{"formula": "BaTiO3 (barium titanate)", "sg": "Amm2, #38", "case": "N_O defect, lattice site 4e (0.5, 0.24, 0.27), growth environment where the defect forms most readily", "xc": "r²SCAN with HSE06 band edges", "remark": "By its imaginary polar vibration the perfect crystal would distort at 0 K, and these numbers are for the undistorted form", "E_form at the VBM (q = 0) [eV]": 2.09, "E_form at the VBM (q = -1) [eV]": 3.69}
{"formula": "Cs4HfS4", "sg": "I-42m, #121", "xc": "r²SCAN+rVV10", "atomic volume [Å3/atom]": 37.8}
{"formula": "MgCo2B6", "sg": "Immm, #71", "xc": "DFT (r2SCAN)", "absorptive part of the interband relative permittivity at 3 eV": 6.0, "absorptive part of the interband relative permittivity at 5 eV": 10}
{"formula": "ScMg2Zn", "sg": "I4/mmm, #139", "xc": "DFT (r2SCAN)", "elastic shear modulus [GPa]": 36.5, "tensile modulus [GPa]": 89.8, "ν": 0.23, "mass density [g/cm3]": 3.27, "K [GPa]": 55.2, "universal anisotropy index A^U": 1.2}
{"formula": "Mn2CoSi", "sg": "I-4m2, #119", "xc": "DFT (r2SCAN)", "elastic shear modulus [GPa]": 88, "tensile modulus [GPa]": 221}
{"formula": "NiPdF6", "sg": "Fm-3m, #225", "xc": "hybrid DFT (HSE06)", "magnitude of the largest Ni magnetic moment within atomic spheres [μ_B]": 1.71}
{"formula": "BaGe3O4", "sg": "P-62c, #190", "xc": "QSGW with the vertex", "vertex-corrected QSGW band gap [eV]": 4.22, "E_g^dir (QSGW + vertex) [eV]": 4.22}
{"formula": "NiAs-type IrSn", "sg": "P63/mmc, #194", "case": "+1.5% (11-20) biaxial strain", "xc": "DFT-PBEsol", "electronic density of states near the Fermi level (within about 0.2 eV) [states/eV per atom]": 0.383, "Fermi-surface average of v_F [10⁵ m/s]": 7.923, "strain energy E_s [meV/atom]": 5.186, "mean in-plane stress σ_∥ (positive = tensile) [GPa]": 2.746}